First-principles data

Crystal & Symmetry & Method & Result \\
\hline
tetragonal LaRu$_{2}$As$_{2}$ & I4/mmm & PET-MAD-S 1.6 (machine-learned potential) & cell volume (Z = 2) 190.6 Å³ \\
rhombohedral KLiTa$_{2}$O$_{6}$ & R3 & MACE-MPA-0 (machine-learned potential) & volume of the unit cell (hexagonal axes, 30 atoms) 385.6 Å³ \\
cubic CeB$_{6}$ & Pm-3m & HSE06+D3 & cell volume V (7 atoms) 68.32 Å³ \\
rock-salt BaS & Fm-3m & DFT (PBEsol) & unit cell volume 253.8 Å³; number of atoms in the cell 8; volume per atom 31.72 Å³ \\
tetragonal BaSe$_{3}$ & P-42$_{1}$m & rev-vdW-DF2 & cell volume 232.6 Å³; number of atoms in the cell 8 \\
monoclinic LiVO$_{2}$(OH)$_{2}$ & C2 & r2SCAN+rVV10 & cell volume V 173.3 Å³; number of formula units Z 2; volume per atom 10.83 Å³ \\
hexagonal Ti$_{4}$AsN$_{2}$S & P-6m2 & optB88-vdW & conventional cell volume 100.9 Å³; number of formula units Z 1 \\
tetragonal SrCd$_{2}$Ge$_{2}$ & I4/mmm & r2SCAN meta-GGA & unit cell volume 239.4 Å³; number of formula units Z 2 \\